1. W3VS7Te (P3m1, no. 156), ferromagnetic configuration: LDA DOS near EF (about ±0.4 eV) 0.221 states/eV per atom, DOS spin polarization near EF -15.61 %, maximum atom-resolved spin moment 0.541 μB
2. TaMnB4 (P6/mmm, no. 191), Cu replacing Mn, 1 of 8 replaced: SOGGA DOS near EF (about ±0.4 eV) 0.283 states/eV per atom, DOS spin polarization near EF -5.46 %, net spin magnetisation per cell 3.545 μB, maximum atom-resolved spin moment 2.061 μB
3. Ca2Zn4AlGe3 (P-4m2), Ni substituting for Zn (site 3 of 3), 1 in 16: r2SCAN DOS near EF (about ±0.4 eV) 0.197 states/eV per atom
4. HfPdMn (I4mm, no. 107): PBEsol DOS near EF (about ±0.4 eV) 0.644 states/eV per atom, Voigt–Reuss–Hill shear modulus 58.67 GPa, Young's modulus (Voigt–Reuss–Hill average) 155.3 GPa, maximum atom-resolved spin moment 3.208 μB, VRH Poisson's ratio 0.323, longitudinal wave velocity of the polycrystalline aggregate 4.378 km/s
5. Ta4CoP (I422), As substituting for P, 1 in 4: HSE06 DOS near EF (about ±0.4 eV) 0.352 states/eV per atom
6. Nb2Pd9Zn (P4/mmm, no. 123), neutral antisite Zn on the Nb sublattice, 24 atoms per supercell: r2SCAN (remark: doubtful: the average over energy may be far from the value at the Fermi level itself, and can even change the other way) DOS near EF (about ±0.4 eV) 0.496 states/eV per atom
7. Ti9Al3C2N (P-3m1), -2.4% biaxial strain in the (10-10) plane: PBEsol DOS near EF (about ±0.4 eV) 0.722 states/eV per atom, ΔE vs. the undeformed cell 16.11 meV per atom, average in-plane stress (tensile positive) -7.781 GPa
8. ZrNiCu4 (F-43m, no. 216): r2SCAN DOS near EF (about ±0.4 eV) 0.477 states/eV per atom
9. HfRhGe (P31m, no. 157): r2SCAN+SOC DOS near EF (about ±0.4 eV) 0.526 states/eV per atom
10. Mo3ReS6Se2 (Imm2, no. 44): r2SCAN+D3(BJ) DOS near EF (about ±0.4 eV) 0.260 states/eV per atom
11. V6RhGa (Pm-3, no. 200), neutral Rh monovacancy, 32 atoms per supercell: BLYP DOS near EF (about ±0.4 eV) 1.208 states/eV per atom
12. Ir4Cu3O12 (Im-3, no. 204), Mn replacing Cu, 1 of 6 replaced: r2SCAN (remark: doubtful) DOS near EF (about ±0.4 eV) 0.567 states/eV per atom, DOS spin polarization near EF 15.68 %
13. LaYZnAl (F-43m, no. 216), neutral antisite Al on the Y sublattice, 32 atoms per supercell: sX-LDA DOS near EF (about ±0.4 eV) 0.656 states/eV per atom
14. Mn5Co2 (C2/c): PBEsol DOS near EF (about ±0.4 eV) 1.176 states/eV per atom, Voigt–Reuss–Hill shear modulus 169.5 GPa, Young's modulus (Voigt–Reuss–Hill average) 430.4 GPa, VRH Poisson's ratio 0.269, longitudinal wave velocity of the polycrystalline aggregate 7.644 km/s, polycrystalline transverse sound velocity 4.295 km/s
15. V3WIr4 (Imm2): BEEF-vdW DOS near EF (about ±0.4 eV) 0.724 states/eV per atom, alloy formation enthalpy from the Cmmm parent compounds VIr and WIr 10.17 meV per atom
16. Ta4GaC3 (P6_3/mmc, no. 194), Si replacing Ga, doped with 16.7% silicon: r2SCAN DOS near EF (about ±0.4 eV) 0.313 states/eV per atom